DFT results

[HSE06] orthorhombic Cs2Mn3S4 [Ibam]: magnetic moment = 0.00 μB/formula unit
[PBEsol] cubic LaCoO3 (remark: doubtful; other calculations of this phase find no net moment): magnetic moment = 1.6 μB/formula unit
[r2SCAN] tetragonal MgZr [P4/mmm]: magnetic moment = 0.00 μB/formula unit
[optB86b-vdW] orthorhombic Hf2ZrVN4 [Pmmm]: magnetic moment = 0.00 μB/formula unit
[PBE] orthorhombic CuGeO3 (remark: in its own antiferromagnetic order): magnetic moment = 0.00 μB/formula unit
[r²SCAN+rVV10] rhombohedral AlSn2Bi [R-3m]: magnetic moment = 0.00 μB/formula unit
[r²SCAN+rVV10] tetragonal Al2ZrS5 [I41/amd]: magnetic moment = 0.00 μB/formula unit
[r2SCAN] trigonal Ti3NbMn8 [P3m1]: magnetic moment = 0.00 μB/formula unit
[r2SCAN] triclinic Fe3Al2Si3 [P-1]: magnetic moment = 0.00 μB/formula unit
[r2SCAN] rhombohedral Pd3InSnS2 [R-3m]: magnetic moment = 0.00 μB/formula unit
[r2SCAN] tetragonal Be2Si2C3 [I-4m2]: magnetic moment = 0.00 μB/formula unit
[r²SCAN+D4] rhombohedral Th2N3H2 [R-3m]: magnetic moment = 0.00 μB/formula unit
[HSE06] monoclinic Co2Fe5Pd3 [P2/m] (remark: another spin order may be lower): magnetic moment = 21.62 μB/formula unit
[r²SCAN+U] monoclinic GeVO2 [C2/m]: magnetic moment = 0.00 μB/formula unit
[r²SCAN+U+rVV10] tetragonal Rb2FeCl4 [I4/mmm]: magnetic moment = 0.00 μB/formula unit
[r2SCAN] La3Ir4Fe4B6 [Fmm2] (remark: another spin order may be lower): magnetic moment = 3.00 μB/formula unit